Calculated properties

[r2SCAN] Ba₂CdB₂O₆ in C2/m, monoclinic: distance from barium to the closest atom in its first coordination shell = 2.759 Å, longest Ba bond length in the first coordination shell = 2.919 Å